triclinic C₄H₅BrClN₃ in P1̄, (001) biaxial strain, ε = +1.5%
functional: r²SCAN+rVV10
computed smallest direct gap: 2.633 eV